DFT results

formula  symmetry  functional  theoretical minimum direct band gap [eV]  theoretical electronic band gap Eg with SOC included [eV]  theoretical smallest direct gap including spin–orbit coupling (SOC) [eV]
trigonal Ba2CdZnO2Te2  P3m1, #156  HSE06  2.68  2.39  2.39